Computed values

Q: What does r²SCAN give for ZnPtTeO6 (space group P-31c, trigonal) (T/K = 300)?
A: The lattice thermal conductivity within one 100 nm grain (a) is 7.4 W/(m K), the lattice thermal conductivity within one 100 nm grain (b) is 7.4 W/(m K) and the lattice thermal conductivity within one 100 nm grain (c) is 3.9 W/(m K).